- Ba2OTe [No. 63], at 300 kelvin: r²SCAN+rVV10 phonon frequency at 50% of cumulative κ_lat (grain size 100 nm) 57 1/cm, phonon frequency at 90% of cumulative κ_lat (grain size 100 nm) 259 1/cm
- RbAgMgCl4 [I4mm], on the lattice of RbKMgCl4: DFT (r2SCAN) minimum optical phonon frequency ω_min at the Γ point (imaginary modes negative) -66.76 1/cm, average high-frequency dielectric constant 2.818, polarization-averaged long-wavelength refractive index 1.679, ne − no 0.042